formula; space group; theory; mean atomic volume at room temperature from a machine-learned force field with lattice vibrations [Å3/atom]
InMo3Te3; P6_3/m, No. 176; a learned potential, at 300 K with vibrations, on a structure that the potential relaxed and DFT didn't; 25.07
CdMnOF2; Cc, No. 9; a learned potential, at 300 K with vibrations, on a structure that the potential relaxed and DFT didn't; 13.65
BaSrPt; R3m, No. 160; a learned potential, at 300 K with vibrations, on a structure that the potential relaxed and DFT didn't; 40.83